Simulation summary

| Compound | Space group | System | Functional | Remark | Result |
|---|---|---|---|---|---|
| Na2PdH6 | Fm-3m | uniaxial [001] strain of +3% | HSE06+BSE | - | binding energy of the first direct exciton 0.784 eV; photon energy of the first optically allowed exciton resonance 4.168 eV; refractive index at 589 nm including excitonic effects 2.183 |
| Ag2HfBr4Cl2 | C2/m | - | HSE06+BSE | - | binding energy of the first direct exciton 0.982 eV; photon energy of the first optically allowed exciton resonance 2.638 eV |
| Y6WO12 | R-3 | 12 GPa | HSE06+BSE | - | binding energy of the first direct exciton 0.742 eV; photon energy of the first optically allowed exciton resonance 3.911 eV; 589 nm reflectivity 13.80 %; n(589 nm) 2.182 |
| Mg2C3 | Pnnm | - | HSE06+BSE | - | binding energy of the first direct exciton 0.680 eV; photon energy of the first optically allowed exciton resonance 3.047 eV; refractive index at 589 nm including excitonic effects 2.605 |
| CaSnCl4 | C2/m | cell parameters taken from CaSnBr4 | HSE06+BSE | - | binding energy of the first direct exciton 0.872 eV; photon energy of the first optically allowed exciton resonance 3.217 eV; refractive index at 589 nm including excitonic effects 2.066 |
| Ba2GdSbO6 | Fm-3m | - | HSE06+BSE | doubtful | binding energy of the first direct exciton 0.636 eV; refractive index at 589 nm including excitonic effects 1.996 |
| Sc2GaF9 | P-3m1 | - | HSE06+BSE | - | binding energy of the first direct exciton 2.680 eV; photon energy of the first optically allowed exciton resonance 6.484 eV; refractive index at 589 nm including excitonic effects 1.511 |
| YTaO4 (yttrium tantalate) | I-4m2 | cell parameters taken from ScTaO4 | HSE06+BSE | - | binding energy of the first direct exciton 0.566 eV; photon energy of the first optically allowed exciton resonance 4.139 eV; refractive index at 589 nm including excitonic effects 2.195 |